First-principles data

compound  symmetry  case  functional  remark  result
MnAlB₄  I4̄m2, #119  -  r2SCAN meta-GGA  -  highest magnetic moment on any atom 2.59 Bohr magnetons; J_s 0.60 T; abs(P(E_F)) 31 %; magnetic energy difference ΔE = E_other − E_FM (lowest-energy other order) 7 meV per magnetic atom
GaAlS₂Se  Cm, #8  +1% biaxial strain in the (100) plane  r2SCAN meta-GGA  -  energy relative to the unstrained structure 1.294 meV per atom; ⟨σ_∥⟩ (tension positive) 0.886 GPa
monoclinic HfO2  P21/c  N on O's site next to Y on Hf's site  PBE0  -  metastable (−1/0) CTL above the VBM 2.43 eV; metastable (−2/−1) CTL above the VBM 2.39 eV
Rb₂MnHgCl₆  I4/mmm, #139  S on the Cl site, 1 in 18  PBEsol+DMFT  not the ground state  maximum PM-phase persistent d-shell moment 4.758 Bohr magnetons; maximum equal-time d-shell moment 4.784 Bohr magnetons
Tl₂InSe₃  C2/c, #15  -  r2SCAN+rVV10  -  average interband dielectric loss factor ε″ over the 800–2500 nm band 7.4
AgOF₂  C2, #5  -  r2SCAN+rVV10  -  magnetic moment per atom 0.00 μB per atom
LiOH·H₂O  C2/m, #12  -  r2SCAN+rVV10  -  K_0 39 GPa
K2BaThO4  P2/m  -  r2SCAN meta-GGA  -  m_e* 0.60 m0
LiGd₂IrO₆  P2₁/c, #14  -  r2SCAN meta-GGA  -  Gd magnetic moment 6.84 Bohr magnetons; Ir magnetic moment -0.81 Bohr magnetons
cubic perovskite lead hafnate  -  -  r2SCAN meta-GGA  -  D_calc 10.21 g cm⁻³; energy relative to competing phases 61 meV per atom; cohesive energy E_c 6.26 eV per atom
LiPuRuRh  F-43m  -  r2SCAN meta-GGA  -  optical reflectivity R at 450 nm 58 %; optical reflectivity R at 550 nm 59 %; optical reflectivity R at 633 nm 56 %; optical reflectivity R at 650 nm 55 %
LiTlPu₂Te₄  Cm, #8  -  r2SCAN+rVV10  -  occupation n_6s per Tl atom 1.9; Tl 6s-band center vs. VBM (occupied states) -4.54 eV; occupation n_6p per Tl atom 1.0; occupation n_6d per Pu atom 2.1; occupation n_5f per Pu atom 5.4; Pu 5f-band center vs. VBM (occupied states) -0.70 eV
VGaF₃  Pm3̄m, #221  +2% biaxial strain in the (001) plane  SevenNet-0 (machine-learned potential)  -  volume per atom 15.2 Å3/atom
Nb₆Cu₃Ag  Amm2, #38  -2.25% biaxial strain in the (010) plane  DFT (PBEsol)  -  lowest q = 0 optical phonon frequency ν_opt (minus sign if imaginary) 50.76 cm^-1
Sr₂MgAg₃Ge₄  P4̄m2, #115  -  r2SCAN meta-GGA  -  volume-normalised absorption cross-section of a small spherical particle in water over 400–700 nm 25 μm²/μm³; volume-normalised absorption cross-section of a small spherical particle in water over 700–1350 nm 6.9 μm²/μm³
Ca₂MnNi₄Ge₃  P4̄m2, #115  -  r2SCAN meta-GGA  -  partial DOS of Ca 3d states at E_F per eV and Ca atom 0.30; partial DOS of Mn 3d states at E_F per eV and Mn atom 0.23; partial DOS of Ni 3d states at E_F per eV and Ni atom 0.54; partial DOS of Ge 4s states at E_F per eV and Ge atom 0.032; partial DOS of Ge 4p states at E_F per eV and Ge atom 0.49
Ti₂FeN  P6₃/mmc, #194  -  r2SCAN meta-GGA  doubtful  G_H 68.59 GPa; aggregate Young's modulus Y (VRH) 176.3 GPa; single-crystal elastic constant C11 286.6 GPa; single-crystal elastic constant C12 143.1 GPa; single-crystal elastic constant C13 49.91 GPa; single-crystal elastic constant C33 212.9 GPa
Sc₂ZrRh₅B₂  P4/mbm, #127  -  r2SCAN meta-GGA  -  optical reflectivity R at 450 nm 45 %; optical reflectivity R at 550 nm 45 %; optical reflectivity R at 633 nm 46 %; optical reflectivity R at 650 nm 46 %
Pd₃AuP₈  R3̄, #148  -  r2SCAN meta-GGA  -  N(E_F) 0.43 per eV per atom
BSi₂Sb  I4̄2d, #122  -  r2SCAN meta-GGA  -  mean density of states in a window of roughly ±0.2 eV centred on E_F 0.042 states/eV per atom
CuAuO₂  P6₃/mmc, #194  -  r2SCAN meta-GGA  -  copper electric field gradient (V_zz) 0.65 ×10²¹ V/m²; asymmetry parameter of the electric field gradient at Cu 0.00; Cu quadrupolar coupling constant C_Q (absolute value) 3.44 MHz; highest zero-field quadrupole resonance frequency of the Cu nuclei 1.72 MHz; oxygen electric field gradient (V_zz) 6.99 ×10²¹ V/m²; asymmetry parameter of the electric field gradient at O 0.00
BaO₃  Aea2, #41  (120) face  r2SCAN meta-GGA  may be polar  surface energy σ 0.66 J/m2
La₃Ga  Pm3̄m, #221  -  r2SCAN meta-GGA  -  nearest-neighbour bond length d(La–Ga) 3.49 Å; minimum La–La interatomic distance 3.49 Å
Sr₂Ni₅Ga₄  Fmmm, #69  -  r2SCAN meta-GGA  -  ρλ along the worst axis 33.9 ×10⁻¹⁶ Ω m²